DFT results

| crystal | space group | functional | remark | result |
|---|---|---|---|---|
| wurtzite CdO | P63mc | DFT-PBEsol | - | cell volume 64.34 Å³; number of atoms in the cell 4 |
| CsMnP | P4/nmm | r²SCAN+rVV10 | - | unit-cell volume (Z = 2) 157.9 Å³; volume per atom 26.31 Å³ |
| IrVO3 | P4/nmm | r²SCAN+U | - | unit cell volume 129.6 Å³; number of formula units Z 2 |
| Ba3O2Cl | P-3m1 | DFT (r2SCAN) | - | cell volume V 145.5 Å³; number of formula units Z 1 |
| AlB2-type VB2 | P6/mmm | DFT (r2SCAN) | - | unit-cell volume 23.28 Å³; number of atoms in the cell 3 |
| Sc3AgGa2 | P4/mmm | PET-OMat-S (machine-learned potential) | doubtful: it relaxed to a cell whose proportions differ from the given one's by over 8% | unit-cell volume (Z = 1) 116.1 Å³ |
| VTcBr6 | P-31m | r²SCAN+U+rVV10 | - | unit cell volume (8 atoms) 224.9 Å³; volume per atom 28.11 Å³ |
| rock-salt InN | - | PET-OMAD-S (machine-learned potential) | - | unit cell volume (Z = 4) 100.6 Å³; volume per atom 12.58 Å³ |